[the RPA on formation and cohesion (on r²SCAN's orbitals)] MgB2C2 [Pbcn]: cohesive energy in the random-phase approximation = 5.58 eV per atom, energy of formation from the elements within the RPA = -0.23 eV per atom
[the RPA on formation and cohesion (on r²SCAN's orbitals)] NH3 [P213]: cohesive energy in the random-phase approximation = 3.19 eV per atom, energy of formation from the elements within the RPA = -0.25 eV per atom
[the RPA on formation and cohesion (on r²SCAN's orbitals)] rhombohedral In2O3: cohesive energy in the random-phase approximation = 4.31 eV per atom [experiment: In2O3 (Ia-3): cohesive energy 4.46 eV per atom (heats of formation)]